r2SCAN+rVV10 predicts that a (110) slab of orthorhombic NaLiSb2Se4 (No. 74) has a surface formation energy of 0.33 J/m². DFT-r2SCAN predicts that a (101) slab of scheelite-type YVO4 (top layer Y, then O) has a surface formation energy of 1.10 J/m². DFT-HSE06 predicts that the (100) surface of PdAuAg4 (C2/m) (4.3 Å film) (remark: doubtful: it includes the strain energy of another functional's geometry) has a surface formation energy of 0.93 J/m². DFT-r2SCAN predicts that a (11-20) slab of trigonal Y2BO3N (No. 156) has a surface formation energy of 1.09 J/m². DFT-PBEsol predicts that the (0001) surface of Sc4Pd2Al (R-3m) (7.3 Å film) has a surface formation energy of 1.03 J/m². SevenNet-0 (machine-learned potential) predicts that a (11-20) slab of hexagonal Mg3Pd (No. 194) (9.2 Å film) has a surface formation energy of 0.66 J/m². DFT-r2SCAN gives a (10-10) slab of rhombohedral Cs4Tl2O (No. 166) a surface formation energy of 0.18 J/m². DFT-r2SCAN predicts that a (110) slab of orthorhombic BaZn2 (No. 74) (10.5 Å film) (remark: doubtful: it includes the strain energy of another functional's geometry) has a surface formation energy of 0.63 J/m². DFT-r2SCAN predicts that a (101) slab of tetragonal TiV2 (No. 139) has a surface formation energy of 2.22 J/m². DFT-r2SCAN predicts that a (010) slab of monoclinic ZnBeSi2N4 (No. 7) has a surface formation energy of 2.33 J/m². DFT-r2SCAN gives the (130) surface of Zr4SiC2 (Cmcm) a surface formation energy of 1.75 J/m². r2SCAN+U gives the (101) surface of ZnFeOF3 (P21/m) a surface formation energy of 0.51 J/m². DFT-r2SCAN gives the (100) surface of zinc-blende GaAs (F-43m) (ending in half a plane of Ga over As) a surface formation energy of 0.97 J/m². Experiment gives GaAs (F-43m) a surface energy of 0.73 J/m² (single crystal, (110) face, indentation bend fracture). r2SCAN+rVV10 gives the (100) surface of AgMgGaTe3 (C2221) a surface formation energy of 0.48 J/m². DFT-r2SCAN predicts that a (010) slab of orthorhombic CdTa2O6 (No. 62) has a surface formation energy of 1.19 J/m². r2SCAN+rVV10 predicts that a (100) slab of perovskite BaHfS3 has a surface formation energy of 0.79 J/m². DFT-PBEsol gives a (101) slab of tetragonal Pb2SeTe (No. 141) (11.2 Å film) a surface formation energy of 0.29 J/m². DFT-r2SCAN predicts that a (0001) slab of hexagonal Mn2Ge (No. 194) has a surface formation energy of 1.25 J/m². r2SCAN+rVV10 predicts that the (0001) surface of InTaS2 (P-6m2) (remark: perhaps lowered by a distortion) has a surface formation energy of 0.48 J/m². DFT-r2SCAN predicts that the (110) surface of BaSrTi2O6 (P4/mmm) has a surface formation energy of 1.25 J/m². DFT-r2SCAN predicts that a (20-21) slab of hexagonal Sc3RhAl3Si2 (No. 189) has a surface formation energy of 1.68 J/m². DFT-r2SCAN gives a (001) slab of tetragonal Mn3Fe2As2S (No. 139) a surface formation energy of 0.48 J/m². r2SCAN+rVV10 predicts that a (11-23) slab of rhombohedral K2Si (No. 166) has a surface formation energy of 0.32 J/m². DFT-r2SCAN gives the (010) surface of CaTi2SnO6 (Pmn21) a surface formation energy of 0.80 J/m². DFT-r2SCAN predicts that a (11-1) slab of triclinic Y24Al7TcO48 (No. 1) has a surface formation energy of 1.12 J/m². DFT-r2SCAN gives the (110) surface of Ba12Zn12ZrTiS28 (I4/m) a surface formation energy of 0.55 J/m². DFT-r2SCAN predicts that a (100) slab of alpha-WO3 (No. 130) (top layer a half layer of WO, then O) has a surface formation energy of 0.61 J/m². r2SCAN+rVV10 gives a (110) slab of orthorhombic La2ZrO5 (No. 62) a surface formation energy of 1.10 J/m². DFT-r2SCAN gives a (211) slab of tetragonal ZrReSi (No. 91) a surface formation energy of 2.12 J/m². DFT-r2SCAN predicts that a (01-12) slab of rhombohedral V3C2 (No. 167) (top layer V, then C) has a surface formation energy of 2.53 J/m². DFT-PBEsol gives a (100) slab of tetragonal Ti2IrSi2 (No. 127) (12.2 Å film) a surface formation energy of 2.44 J/m². HSE12s gives a (101) slab of tetragonal Ta2Mo3 (No. 123) (12.5 Å film) (remark: doubtful: it includes the strain energy of another functional's geometry) a surface formation energy of 3.64 J/m².